Simulation summary

Calculations on tetragonal SnIn5Ag2 (No. 99) with DFT-PBEsol yield a conventional cell volume of 181.6 Å³ and a number of atoms in the cell of 8.

With PET-OMat-S (machine-learned potential), we obtain for CaOsN3 (Cmcm) a conventional cell volume of 279.4 Å³, a number of formula units Z of 4 and a volume per atom of 13.97 Å³.

Calculations on monoclinic BeTaB (No. 12) with DFT (r2SCAN) yield a volume of the unit cell (Z = 8) of 237.1 Å³ and a volume per atom of 9.880 Å³.

Calculations on RbKPtC2 (P3m1) with DFT (r2SCAN) yield a cell volume V of 125.5 Å³ and a number of formula units Z of 1.

Calculations on triclinic In2RbCsO2 (No. 1) with DFT-PBEsol yield a unit cell volume of 154.3 Å³ and a number of formula units Z of 1.

Calculations on AsTeS2 (P1) with DFT (r2SCAN) yield a cell volume V of 260.0 Å³ and a number of formula units Z of 2.

With r2SCAN+rVV10, we obtain for orthorhombic BiLa3Sb2 (No. 71) a unit cell volume (12 atoms) of 424.0 Å³ and a volume per atom of 35.33 Å³.

Calculations on orthorhombic SnGe3O8 (No. 65) with PET-MAD-S 1.6+D3(BJ) (machine-learned potential) yield a cell volume of 238.1 Å³, a number of formula units Z of 2 and a volume per atom of 9.919 Å³.

With PET-OMat-S (machine-learned potential), we obtain for tetragonal InPd2Hf (No. 123) a volume of the conventional unit cell of 72.08 Å³ and a number of formula units Z of 1.

Calculations on hexagonal ScTe (No. 194) with MS2 yield a conventional cell volume of 200.1 Å³ and a number of atoms in the cell of 8.

With MACE-MPA-0 (machine-learned potential), we obtain for niccolite (NiAs) a volume of the conventional unit cell (4 atoms) of 58.47 Å³.

Calculations on tetragonal RuBaAs (No. 129) with DFT (LDA) yield a volume of the conventional unit cell of 160.1 Å³ and a number of atoms in the cell of 6.

With DFT (r2SCAN), we obtain for trigonal Sn4PdRh2Mg2 (No. 156) a volume of the unit cell of 186.3 Å³ and a number of formula units Z of 1.

With PET-MAD-S 1.6 (machine-learned potential), we obtain for AlB3PAs3 (Pm) a unit-cell volume (8 atoms) of 122.1 Å³ and a volume per atom of 15.26 Å³.

With DFT (r2SCAN), we obtain for cubic Ti8CN7 (No. 225) a volume of the conventional unit cell (64 atoms) of 611.2 Å³.

Calculations on tetragonal Sr4As2O (No. 139) with SevenNet-l3i5 (machine-learned potential) yield a unit cell volume (14 atoms) of 394.0 Å³ and a volume per atom of 28.14 Å³.

With PET-OMat-S (machine-learned potential), we obtain for orthorhombic Cu3Sr2O5 (No. 71) a conventional cell volume (20 atoms) of 255.0 Å³.

With r2SCAN+rVV10, we obtain for tetragonal SnBiGeO5 (No. 123) a unit-cell volume (Z = 2) of 235.5 Å³.

Calculations on orthorhombic NaRb5Se3 (No. 38) with r2SCAN+rVV10 yield a cell volume (Z = 4) of 1253 Å³ and a volume per atom of 34.81 Å³.

With PET-OMat-S (machine-learned potential), we obtain for orthorhombic Al4N2PAs (No. 38) a unit cell volume (16 atoms) of 248.2 Å³.

With DFT-PBEsol, we obtain for tetragonal Ni2B (No. 140) a conventional cell volume (Z = 4) of 101.9 Å³.

Calculations on hexagonal In5FeY3 (No. 189) with HISS (remark: not the ground state; doubtful) yield a cell volume of 217.7 Å³, a number of formula units Z of 1 and a volume per atom of 24.19 Å³.

Calculations on Sr3Al2P4 (C2/c) with DFT-PBE yield a unit cell volume of 904.7 Å³ and a number of formula units Z of 4.

Calculations on orthorhombic NiCo6Ti5 (No. 71) with EAM (force field) (remark: doubtful: it relaxed to a cell whose proportions differ from the given one's by over 8%) yield a unit-cell volume of 328.0 Å³ and a number of atoms in the cell of 24.